DFT results

(103) Co$_3$Al$_2$Si surface (P4/mmm), Co$_3$Al$_2$Si-terminated, with Co$_3$Al$_2$Si beneath by r2SCAN => surface energy 2.1 J m-2
AgMgF$_3$ (R-3c), positive charge carriers (holes) by r2SCAN + SOC (remark: The holes are so heavy that they may hop rather than move in bands, which the calculation assumes) => thermopower at 600 K for a doping level of 1e+18 cm⁻³ 925 μV K⁻¹, thermopower at 600 K for a doping level of 1e+19 cm⁻³ 727 μV K⁻¹, thermopower at 600 K for a doping level of 1e+20 cm⁻³ 528 μV K⁻¹, thermopower at 600 K for a doping level of 1e+21 cm⁻³ 330 μV K⁻¹
Ca$_2$ZnSb$_2$ (P2$_1$/c) by r2SCAN+rVV10 => first-neighbor distance r(Zn–Sb) 2.63 Å, first-neighbor distance r(Ca–Sb) 3.11 Å
Al$_7$P$_2$As$_3$Sb$_2$ (R3m) by PET-MAD-S 1.6 (machine-learned potential) => lowest optical-branch frequency at the BZ center (negative for an imaginary mode) 36.94 cm⁻¹
PON (I212121) by HSE06 => calculated E$_{gap}$ 6.7 eV
Fe$_2$NiPt$_8$ (C2/m) by r2SCAN + SOC => total spin magnetisation (μ₀M_spin) 0.75 T
HfV$_3$S$_3$Se$_5$ (P3m1) by r2SCAN+D3(BJ) => magnetic moment per atom 0.3 μB per atom
HfRuRhGe (I-4m2) by r2SCAN => electric field gradient V$_{zz}$ at Hf -4.06 ×10²¹ V/m², (V$_{xx}$ − V$_{yy}$)/V$_{zz}$ at the Hf site 0.00, Hf quadrupolar coupling magnitude 331 MHz, highest-frequency Hf NQR line 70.8 MHz, electric field gradient V$_{zz}$ at Ru 3.31 ×10²¹ V/m², (V$_{xx}$ − V$_{yy}$)/V$_{zz}$ at the Ru site 0.00